Computed values

* interface of β-AlIn$_{0.5}$Ga$_{0.5}$O$_3$ with β-(Al$_{0.25}$Ga$_{0.75}$)$_2$O$_3$, coherently strained to ($\bar{2}$01)-oriented β-AlIn$_{0.25}$Ga$_{0.75}$O$_3$: a dielectric-dependent hybrid+SOC conduction band offset ΔE$_c$ (positive if lower in the first layer) 0.083 eV, computed band gap of the first layer 5.122 eV, computed band gap of the second layer 5.459 eV
* β-AlIn0.25Ga0.75O3/β-Al0.5In0.25Ga1.25O3 on β-Al0.5In0.25Ga1.25O3(−201): a dielectric-dependent hybrid+SOC conduction band offset ΔE$_c$ (positive if lower in the first layer) -0.342 eV, computed band gap of the first layer 5.675 eV, computed band gap of the second layer 5.127 eV
* Hg0.6875Cd0.3125Te/Hg0.375Cd0.625S0.3125Te0.6875 on CdTe(001): HSE06+SOC conduction band offset ΔE$_c$ (positive if lower in the first layer) 0.155 eV, valence band offset ΔE$_v$ (positive if lower in the second layer) 0.212 eV, computed band gap of the first layer 0.105 eV, computed band gap of the second layer 0.472 eV
* interface of InAsP (P content 68.75%) with InAlAs (In content 50%), coherently strained to (001)-oriented InP: HSE06+SOC conduction band offset ΔE$_c$ (positive if lower in the first layer) 0.377 eV, valence band offset ΔE$_v$ (positive if lower in the second layer) 0.0317 eV, computed band gap of the first layer 1.02 eV, computed band gap of the second layer 1.43 eV
* interface of InAlAs (In content 18.75%) with InGaP (In content 50%), coherently strained to (001)-oriented GaAs: HSE06+SOC conduction band offset ΔE$_c$ (positive if lower in the first layer) -0.002 eV, valence band offset ΔE$_v$ (positive if lower in the second layer) 0.094 eV, computed band gap of the first layer 1.848 eV, computed band gap of the second layer 1.940 eV
* In0.0625Al0.9375Sb/In0.3125Al0.6875Sb on In0.3125Al0.6875Sb(110): HSE06+SOC conduction band offset ΔE$_c$ (positive if lower in the first layer) 0.031 eV, valence band offset ΔE$_v$ (positive if lower in the second layer) -0.079 eV, computed band gap of the first layer 1.390 eV, computed band gap of the second layer 1.342 eV
* Hg0.5625Cd0.375Mg0.0625S/Zn0.6875Mg0.3125S0.875Se0.125 on GaAs(001): HSE06+SOC conduction band offset ΔE$_c$ (positive if lower in the first layer) 1.624 eV, valence band offset ΔE$_v$ (positive if lower in the second layer) 0.498 eV, computed band gap of the first layer 1.089 eV, computed band gap of the second layer 3.211 eV
* interface of InAs with GaSb, coherently strained to (001)-oriented AlSb: HSE06+SOC conduction band offset ΔE$_c$ (positive if lower in the first layer) 0.812 eV, valence band offset ΔE$_v$ (positive if lower in the second layer) -0.521 eV, computed band gap of the first layer 0.175 eV, computed band gap of the second layer 0.466 eV; vs experiment: the interface of GaSb with InAs: conduction band offset 0.88 eV (in size), valence band offset 0.51 eV (GaSb's edge is the higher)